Crystal, Space group, Case, Method, Remark, Unit-cell parameter a [angstrom], Unit cell dimension c [angstrom], Average bond length at the dopant site (16 nearest neighbors) [angstrom], Atomic volume change ΔΩ/Ω_0 [%]
Nb₂CrFe₃, P6₃/mmc, "Hf dopant on a Nb site, 1/12 substitution", DFT (r2SCAN), doubtful, 4.895, 7.997, 2.914, 0.443